Within DFT (PBEsol), hexagonal BaPtCu4 [P-6m2] is found to have a conventional cell volume (6 atoms) of 99.98 Å³ and a volume per atom of 16.66 Å³. tetragonal Ba2GdMoO6 [I4/m] was studied in DFT (r2SCAN), where its unit cell volume (20 atoms) equals 302.0 Å³. Within PET-OMAD-S (machine-learned potential), tetragonal SrAu2ZnSn [I-4m2] is found to have a unit cell volume (10 atoms) of 225.6 Å³. rhombohedral Ba2BiTaO6 [R-3] was studied in HSEsol, where its unit-cell volume (hexagonal axes) equals 459.3 Å³ and its number of formula units Z equals 3. monoclinic Ta9Mo [C2/m] was studied in DFT (PBEsol), where its volume of the unit cell (20 atoms) equals 347.7 Å³. Within r²SCAN+D3(BJ), monoclinic Sb2AsS2 [C2/m] is found to have a conventional cell volume (Z = 4) of 487.0 Å³ and a volume per atom of 24.35 Å³. Within PET-MAD-S 1.6 (machine-learned potential), CdZnTe2 [P3m1] is found to have a unit cell volume of 127.0 Å³ and a number of atoms in the cell of 4. Within AM05, rhombohedral Lu2Zn17 [R-3m] is found to have a unit cell volume (hexagonal axes, Z = 3) of 821.0 Å³ and a volume per atom of 14.40 Å³. Within DFT (r2SCAN), orthorhombic Sr2AuIn3 [Fmmm] is found to have a unit cell volume (48 atoms) of 1374 Å³. trigonal ordered Hf0.5Zr0.5C [P3m1] was studied in SOGGA, where its cell volume V equals 198.2 Å³, its number of atoms in the cell equals 16 and its volume per atom equals 12.39 Å³. Within DFT (PBEsol), orthorhombic RuSi2 [Cmce] is found to have a unit-cell volume of 662.9 Å³, a number of atoms in the cell of 48 and a volume per atom of 13.81 Å³. tetragonal Rb2Ac2Bi2O [I4/mmm] was studied in r²SCAN+rVV10, where its unit cell volume (Z = 2) equals 529.8 Å³. PtPdSb4 [P4/mmm] was studied in DFT (PBEsol), where its volume of the conventional unit cell equals 140.0 Å³, its number of atoms in the cell equals 6 and its volume per atom equals 23.33 Å³. tetragonal Ba2CuTeO6 [I4/mmm] was studied in r²SCANh, where its unit-cell volume (20 atoms) equals 270.2 Å³. orthorhombic Cs2CdClF3 [Immm] was studied in DFT (PBE), where its unit cell volume (14 atoms) equals 365.4 Å³. Within PET-OMAD-S (machine-learned potential), rhombohedral SnSiGe2 [R3m] is found to have a volume of the conventional unit cell (hexagonal axes) of 296.6 Å³ and a number of formula units Z of 3. Sn4ZnS5 [I4/mmm] was studied in MACE-MPA-0 (machine-learned potential), where its cell volume (Z = 2) equals 509.9 Å³ and its volume per atom equals 25.50 Å³. Within DFT-LDA, tetragonal ordered MgHf0.5Zr0.5O3 [P4/mmm] is found to have a cell volume V (10 atoms) of 130.8 Å³. orthorhombic HfTiSi [Fmmm] was studied in hybrid DFT (HSE06), where its unit-cell volume equals 408.3 Å³, its number of formula units Z equals 8 and its volume per atom equals 17.01 Å³. tetragonal SrZrO3 [P4mm] was studied in LAK, where its cell volume (Z = 1) equals 73.24 Å³. Within r²SCANh, scheelite-type CaMoO4 is found to have a volume of the unit cell (Z = 4) of 309.1 Å³ and a volume per atom of 12.88 Å³. Within PET-MAD-S 1.6 (machine-learned potential), hexagonal Ru7B3 [P6_3mc] is found to have a cell volume V of 226.8 Å³ and a number of formula units Z of 2. rhombohedral Al8C3N4 [R-3m] was studied in MACE-MPA-0 (machine-learned potential), where its cell volume V (hexagonal axes) equals 511.3 Å³, its number of formula units Z equals 3 and its volume per atom equals 11.36 Å³. Within DFT (PBEsol), tetragonal NiAgAl2 [P4/mmm] is found to have a volume of the conventional unit cell (Z = 1) of 55.13 Å³ and a volume per atom of 13.78 Å³. Within EAM (force field), hexagonal Ni7Cu2 [P-62m] is found to have a unit cell volume (9 atoms) of 102.3 Å³. orthorhombic ZnTeO4 [Cmmm] was studied in DFT (r2SCAN), where its volume of the conventional unit cell equals 136.1 Å³ and its number of atoms in the cell equals 12. Within DFT (r2SCAN), Ni5RuAl3Te [P4/nmm] is found to have a unit cell volume of 284.8 Å³ and a number of atoms in the cell of 20. monoclinic TiPtO4 [P2/m] was studied in SevenNet-l3i5 (machine-learned potential), where its unit cell volume equals 66.30 Å³ and its number of formula units Z equals 1. wurtzite InAs [P6_3mc] was studied in PW91, where its volume of the conventional unit cell equals 119.1 Å³ and its number of formula units Z equals 2. Within DFT (r2SCAN), monoclinic Lu2TiO5 [C2/m] is found to have a unit cell volume of 394.6 Å³, a number of atoms in the cell of 32 and a volume per atom of 12.33 Å³. Within r²SCAN+U+rVV10, Cr2Ru2O11 [R-3c] is found to have a unit cell volume (hexagonal axes, Z = 6) of 1151 Å³. rhombohedral BiAlF6 [R-3] was studied in DFT-LDA, where its volume of the unit cell (hexagonal axes, Z = 3) equals 306.4 Å³.